## SnAl4Pt in P4/mmm
BEEF-vdW results
conventional cell volume (6 atoms): 122.2 Å³

## Ga4As3N in P-43m
PET-MAD-S 1.6 (machine-learned potential) results
unit cell volume: 155.5 Å³
number of formula units Z: 1
volume per atom: 19.44 Å³

## Zr8Mo15O64S in Cm
rev-vdW-DF2 results
volume of the unit cell (Z = 2): 2865 Å³
volume per atom: 16.28 Å³

## PdRb2C2 in P-3m1
PBEsol results
unit cell volume: 129.2 Å³
number of formula units Z: 1

## TeSe2 in R-3m
SevenNet-0+D3(BJ) (machine-learned potential) results
remark: doubtful: it relaxed to a cell whose proportions differ from the given one's by over 8%
unit cell volume (hexagonal axes): 475.4 Å³
number of atoms in the cell: 18

## BiLaRb2TeS3 in Pm
LDA results
volume of the unit cell: 243.8 Å³
number of atoms in the cell: 8

## TiHfCN in R3m
r2SCAN results
volume of the unit cell (hexagonal axes): 131.7 Å³
number of atoms in the cell: 12

## TiMoPt4 in F-43m
PBEsol results
unit cell volume: 382.9 Å³
number of formula units Z: 4